Simulation summary

## Mn1 Ni2 (C2/m, no. 12)
r2SCAN results
EFG Vzz (Mn): 0.50 ×10²¹ V/m²
EFG asymmetry (Mn): 0.10
Mn quadrupolar coupling constant CQ (absolute value): 3.99 MHz
position of the highest-frequency peak in the manganese NQR spectrum: 1.20 MHz

## Fe1 O24 P6 V3 (R3, no. 146)
r2SCAN+U results
EFG Vzz (Fe): 0.66 ×10²¹ V/m²
EFG asymmetry (Fe): 0.00